We ran PBE on Li2AgAs (P63/mmc) and found that its magnetic moment is 0.00 μB per formula unit.
When monoclinic ScBr3 (C2/m) is calculated with r²SCAN+D4, the magnetic moment is 0.00 μB per formula unit.
When CsCuFe2Se3S (Pc) is calculated with r2SCAN, the total magnetic moment is 0.00 μB per formula unit.
We ran r2SCAN on tetragonal MgOsSn4 (I4/mcm) and found that its total magnetic moment per formula unit is 0.00 μB.
When tetragonal CrIr (P4/mmm) is calculated with LDA, the magnetic moment is 0.00 μB per formula unit.
We ran HSE06 on Lu2GaAlO6 (P31m) and found that its net moment per formula unit is 0.00 μB.
When Fe4Ni5Ge3 (P4/mmm) is calculated with r2SCAN, the net magnetic moment is 0.00 μB per formula unit.
We ran r2SCAN on thortveitite-type In2Si2O7 and found that its net magnetic moment per formula unit is 0.00 μB.
When trigonal Ag3O (P-31m) is calculated with r2SCAN, the total magnetic moment is 0.00 μB/formula unit.
We ran r²SCAN+U+rVV10 on trigonal TlGd2CuO4 (P-3m1) and found that its total magnetic moment is 0.00 μB per formula unit.
We ran PBEsol+U on rutile-type NiF2 (remark: not the ground state) and found that its magnetic moment is 2.00 μB/formula unit.
When CsCl-type HfRu is calculated with optB86b-vdW, the total magnetic moment is 0.00 μB/formula unit.
We ran r2SCAN on Mg3As2 (Pbcn) and found that its magnetic moment per formula unit is 0.00 μB.
We ran r2SCAN on tetragonal ZnGaSnSb3 (I-42d) and found that its net magnetic moment per formula unit is 0.00 μB.
When rhombohedral Mn2O3 (R-3) is calculated with r²SCAN+U, the net magnetic moment per formula unit is 0.00 μB.
When tetragonal BiOF (I4/m) is calculated with HSE06, the net magnetic moment per formula unit is 0.00 μB.
When trigonal Al3SbTe6 (P31m) is calculated with r²SCAN+rVV10, the total magnetic moment per formula unit is 0.00 μB.
We ran r²SCAN+rVV10 on rhombohedral SiAs (R3m) and found that its magnetic moment per formula unit is 0.00 μB.
When orthorhombic NaCu3O2 (Ibam) is calculated with HSE06, the net magnetic moment is 0.00 μB per formula unit.
We ran r2SCAN on KBCl4 (I-42m) and found that its total magnetic moment is 0.00 μB/formula unit.
We ran r2SCAN on hexagonal Zr6Re6AlSi5 (P-6) and found that its net moment per formula unit is 0.00 μB.
When Be9V6Mn6Cu8 (Fm-3m) is calculated with PBE (remark: another spin order may be lower), the net moment is 12.64 μB/formula unit.
We ran HSEsol on Cs2CuH3 (P63/mmc) and found that its magnetic moment is 0.00 μB per formula unit.
When rhombohedral Ti7In4 (R-3m) is calculated with BEEF-vdW (remark: doubtful; another spin order may be lower), the net moment is 1.55 μB/formula unit.
We ran optB86b-vdW+SOC on cubic Pd7Fe (Fm-3m) and found that its net moment is 5.54 μB per formula unit.
We ran PBE+U on triclinic CoSnAs6O18 (P1) (remark: another spin order may be lower) and found that its magnetic moment is 2.99 μB/formula unit.
When monoclinic IrSeSO8 (Cm) is calculated with LDA (remark: another spin order may be lower), the magnetic moment per formula unit is 0.99 μB.
When Ir3Cu3Ga8 (Pm-3m) is calculated with r2SCAN, the total spin moment is 0.00 μB per formula unit.
We ran HSE06 on monoclinic CsKCdSiTe4 (C2/c) and found that its net moment is 0.00 μB/formula unit.
We ran HSE06 on monoclinic Ca2ZnAsN (P21/m) and found that its total magnetic moment is 0.00 μB per formula unit.
When monoclinic Zn2ZrTiTe6 (Pm) is calculated with r²SCAN+rVV10, the magnetic moment is 0.00 μB per formula unit.
When tetragonal BiMnO4 (I41md) is calculated with r²SCAN+U, the magnetic moment is 3.91 μB per formula unit.